Calculated properties

Sn4AgCo2 in R-3m
functional: DFT-HSE06
average volume per atom: 19.3 Å^3/atom

RbFr2Sb in P63/mmc
functional: DFT-PBEsol
average volume per atom: 52.5 Å^3/atom

GaPtZr2 in P21/m
functional: DFT-r2SCAN
average volume per atom: 19.4 Å^3/atom

AuLi3Cl4 in R3m
functional: vdW-DF2
average volume per atom: 22.6 Å^3/atom